Q: What does r2SCAN+rVV10 give for triclinic HgB3O5 in P-1, triclinic?
A: The theoretical direct gap Eg^dir is 2.92 eV.